Calculated properties

crystal & space group & case & functional & remark & mean distance between the dopant and its 8 nearest neighbours [Å] \\
\hline
tetragonal zircon BiVO4 & I41/amd & Ni substituting for Bi, 1 in 8 & DFT-r2SCAN & doubtful: the result may have an error that comes from the set-up or the analysis & 2.402 \\